First-principles data

Formula  Space group  Case  Functional  Remark  Energy of formation [eV/atom]
Cd₂GaPN₄  Pmn2₁  -  HSE  -  -0.21
CuAsSe  P3̄m1  -  r²SCAN  -  -0.11
YCo₄Si  Cmmm  -  r²SCAN  -  -0.28
TbScGe  I4/mmm  -  r²SCAN  -  -0.85
SrIrIn2  Cmcm  -  r²SCAN  -  -0.53
Ga₅Al₂As₄Sb₃  R3m  -  SOGGA11  -  -0.19
Zn2NiSi  P63/mmc  -  HSE  doubtful: it includes the strain energy of another functional's geometry  -0.21
TbRe₂SiC  Cmcm  -  r²SCAN  -  -0.56
FeNi₇Pd₂  P2/m  -  r²SCAN  -  0.03
SrPd₂GaAl  I4̄m2  -  HSE  -  -0.79
Sc5Ge2.25Si0.75  P63/mcm  random alloy  r²SCAN  -  -0.89
tin hexathiohypodiphosphate (Sn₂P₂S₆)  Pc  -  r2SCANh  -  -0.42